1. MgIr (C2/m): DFT-r2SCAN average volume of magnesium atoms by Bader partitioning 5.3 Å^3, average volume of iridium atoms by Bader partitioning 25.4 Å^3